Computed values

hybrid DFT (HSE06) predicts that the (C_O + Cu_i) complex in monoclinic HfO2 (remark: the host may rearrange around C_O–Cu_i(-3); a level of C_O–Cu_i may be missing; shallow levels aren't counted) has a lowest stable charge of -3 e.

hybrid DFT (HSE06) gives Zn on Al's site next to Zr on Al's site in alpha-Al2O3 [R-3c] (remark: Zn_Al–Zr_Al(-3) has rearranged away from the named sites; some electrons of Zn_Al–Zr_Al(-3) may be the host's own; shallow levels aren't counted) a lowest stable charge of -3 e.